First-principles data

With MACE-MPA-0 (machine-learned potential), we obtain for Zr2PdZn2 in P4/mbm (remark: doubtful: it relaxed to a cell whose proportions differ from the given one's by over 8%) a unit cell volume (10 atoms) of 181.6 Å³.
With PET-MAD-S 1.6 (machine-learned potential), we obtain for trigonal As4CaCd5 in P-3m1 a volume of the unit cell of 237.1 Å³ and a number of atoms in the cell of 10.
With r2SCAN+rVV10, we obtain for rhombohedral CoLiMg3O5 in R3m a unit-cell volume (hexagonal axes) of 267.6 Å³ and a number of formula units Z of 3.
Calculations on Zn5S4Se in Imm2 with DFT (r2SCAN) yield a unit cell volume of 402.9 Å³, a number of atoms in the cell of 20 and a volume per atom of 20.15 Å³.
Calculations on monoclinic NiPd2Tc3 in P2_1/m with DFT (r2SCAN) yield a cell volume of 165.0 Å³ and a number of formula units Z of 2.
With DFT (r2SCAN), we obtain for orthorhombic ordered Hf0.5Zr1.5Co in Fmm2 a conventional cell volume of 442.8 Å³ and a number of atoms in the cell of 24.
With PET-MAD-S 1.6 (machine-learned potential), we obtain for monoclinic Ga6PSbSe4 in C2/m a conventional cell volume (24 atoms) of 485.7 Å³.
With DFT-PBEsol, we obtain for DyRhIn5 in P4/mmm a volume of the unit cell (Z = 1) of 155.6 Å³ and a volume per atom of 22.24 Å³.
With DFT (r2SCAN), we obtain for tetragonal C2Si in P4_2/mmc a volume of the conventional unit cell (6 atoms) of 85.08 Å³.
Calculations on tetragonal AlFe2Mn in I4/mmm with DFT (r2SCAN) yield a unit cell volume (8 atoms) of 101.2 Å³.
Calculations on FeAgPd5Cu2 in Fmm2 with EAM (force field) yield a unit cell volume (36 atoms) of 508.3 Å³.
With rMS-RPBEl, we obtain for Mg6Ag2Pd in P-3m1 a unit cell volume (Z = 1) of 173.0 Å³ and a volume per atom of 19.22 Å³.
Calculations on C54 Si2Ti in Fddd with PET-OMat-S (machine-learned potential) yield a unit-cell volume (24 atoms) of 339.4 Å³ and a volume per atom of 14.14 Å³.
Calculations on SbGaAs2 in P-4m2 with DFT-PBE yield a cell volume of 115.8 Å³ and a number of atoms in the cell of 4.
Calculations on orthorhombic O4Ti3 in Pmmm with r2SCAN+U yield a volume of the conventional unit cell (Z = 1) of 75.53 Å³ and a volume per atom of 10.79 Å³.
Calculations on tetragonal C2GeSi3 in I-4m2 with DFT-PBEsol yield a unit cell volume of 157.2 Å³ and a number of formula units Z of 2.
With DFT (r2SCAN), we obtain for V6Mn4CoPd in I4/mmm (remark: doubtful) a unit cell volume (24 atoms) of 324.6 Å³ and a volume per atom of 13.52 Å³.
Calculations on hexagonal CdTe with revPBE+D3(BJ) yield a cell volume V of 137.7 Å³, a number of atoms in the cell of 4 and a volume per atom of 34.43 Å³.
With TM, we obtain for tetragonal NiPd2Sn in P4/mmm a cell volume V (4 atoms) of 59.07 Å³.
Calculations on monoclinic H4Li3NaSe4 in P2 with DFT-PBEsol yield a unit-cell volume of 228.5 Å³, a number of formula units Z of 1 and a volume per atom of 19.04 Å³.
With DFT-PBE, we obtain for orthorhombic La4N2Se3 in Pnnm a unit cell volume of 472.9 Å³, a number of formula units Z of 2 and a volume per atom of 26.27 Å³.
Calculations on rhombohedral B2Ga5InP8 in R3m with DFT-PBEsol yield a unit cell volume (hexagonal axes) of 889.1 Å³ and a number of atoms in the cell of 48.
With TM, we obtain for tetragonal InV2 in I4/mmm a conventional cell volume of 94.46 Å³ and a number of formula units Z of 2.
Calculations on tetragonal CdCu2S4Ti in I-42m with PET-MAD-S 1.6 (machine-learned potential) yield a unit cell volume (Z = 2) of 320.4 Å³.